Calculated properties

Li2TaNbO4 [Amm2] / r2SCAN+rVV10 / unit-cell volume 451.7 Å³ / number of formula units Z 6 / volume per atom 9.410 Å³
GePb8C [R3m] / vdW-DF3-opt2 / unit-cell volume (hexagonal axes, 30 atoms) 1061 Å³
LaTi2NiPd [I4mm] / HSE / unit-cell volume (10 atoms) 194.8 Å³ / volume per atom 19.48 Å³
Ti6PtSe2 [P-62m] / r²SCAN / unit-cell volume (Z = 1) 146.6 Å³ / volume per atom 16.29 Å³
W3MoS2Se6 [Pm] / optB88-vdW / unit-cell volume (12 atoms) 247.9 Å³
magnesium ditelluride (MgTe2) [P63/mmc] / LDA / unit-cell volume 194.2 Å³ / number of formula units Z 2
tungsten diboride (WB2) [R-3m] / GGA-PBEsol / unit-cell volume (hexagonal axes, Z = 6) 163.3 Å³
CuCrF6 [P312] / r2SCAN+U / unit-cell volume 84.16 Å³ / number of atoms in the cell 8
WNbCSn [P-6m2] / MS-B86bl / unit-cell volume 121.8 Å³ / number of atoms in the cell 8
SrBi2Se2S2 [R-3m] / HSE06+D3 / unit-cell volume (hexagonal axes) 558.8 Å³ / number of formula units Z 3 / volume per atom 26.61 Å³
Lu2PuB2 [P-6m2] / GGA-PBE / unit-cell volume 88.15 Å³ / number of formula units Z 1 / volume per atom 17.63 Å³
LiLaTe2 [R-3m] / HSE / unit-cell volume (hexagonal axes) 378.0 Å³ / number of formula units Z 3
Zr2TiOs3 [P-3m1] / GGA-PBEsol / unit-cell volume 97.48 Å³ / number of formula units Z 1
Ni5Ag3In4 [P3m1] / GGA-PBEsol / unit-cell volume (12 atoms) 181.5 Å³
Sr7CaMnFe7O24 [R3m] / r2SCAN+U / unit-cell volume (hexagonal axes, 120 atoms) 1356 Å³
KAg2PS4 [I-42m] / MS2 / unit-cell volume 361.6 Å³ / number of atoms in the cell 16
Hg8S4Te3Se [P3m1] / GGA-PBE / unit-cell volume 498.0 Å³ / number of formula units Z 1
AgAl2B6 [P6/mmm] / optB86b-vdW / unit-cell volume (Z = 1) 83.09 Å³
NbNiGa [P63/mmc] / r²SCAN / unit-cell volume (6 atoms) 85.02 Å³ / volume per atom 14.17 Å³
VPt2Pd6 [Fmmm] / PET-OMat-S (machine-learned potential) / unit-cell volume 540.8 Å³ / number of formula units Z 4
cupric oxide (CuO) [P3m1] / PET-OMat-S (machine-learned potential) / unit-cell volume 138.5 Å³ / number of formula units Z 6 / volume per atom 11.54 Å³
ZrCuPdAl [F-43m] / r2SCAN+D3(BJ)-ATM / unit-cell volume 250.6 Å³ / number of formula units Z 4
YNiGe3 [Cmmm] / GGA-PBEsol / unit-cell volume (Z = 4) 350.5 Å³
MgCoNi2C [P4/mmm] / r²SCAN / unit-cell volume 54.35 Å³ / number of formula units Z 1 / volume per atom 10.87 Å³
Ca5GeSi2 [I4/mcm] / r²SCAN / unit-cell volume 865.9 Å³ / number of atoms in the cell 32
inverse trirutile Cr2TeO6 / HSE / unit-cell volume 185.9 Å³ / number of formula units Z 2 / volume per atom 10.33 Å³
LaYInCd [F-43m] / HSE / unit-cell volume (Z = 4) 459.5 Å³
In5SnAs3Te [P1] / GGA-PBEsol / unit-cell volume 310.8 Å³ / number of formula units Z 1 / volume per atom 31.08 Å³
Cu3Al4 [C2/m] / r²SCAN / unit-cell volume (Z = 2) 191.5 Å³
CsAgC4Cl2 [Pm] / r2SCAN+rVV10 / unit-cell volume 601.9 Å³ / number of formula units Z 4
KRhF7 [C2/m] / r²SCAN / unit-cell volume 269.6 Å³ / number of formula units Z 2 / volume per atom 14.98 Å³
Ta10CoCu [C2/m] / EAM (force field) / unit-cell volume 407.4 Å³ / number of atoms in the cell 24